Computed values

triclinic copper chromium chloride Cu2CrCl6 in P-1, no. 2 by r2SCAN+U+rVV10 → E_exf 13.8 meV/Å², energy per atom required to isolate a layer from the bulk 49 meV per atom, exfoliation energy E_exf referenced to a more stable stacking sequence 14.0 meV/Å², work function of the layer 6.00 eV